DFT results

Crystal  Symmetry  Case  Method  Result
euclase (AlBeHO₅Si)  -  evaluated at temperature T = 300 K  r2SCAN  frequency below which heat is carried (50%) 102 cm-1
La2Pd2O5  P42/m  at 600 K  r2SCAN  frequency below which heat is carried (50%) 53 cm-1; frequency below which heat is carried (90%) 156 cm-1
K₄P₂Zn  R-3m, no. 166  evaluated at temperature T = 300 K  r2SCAN+rVV10  frequency below which heat is carried (50%) 39 cm-1; frequency below which heat is carried (90%) 91 cm-1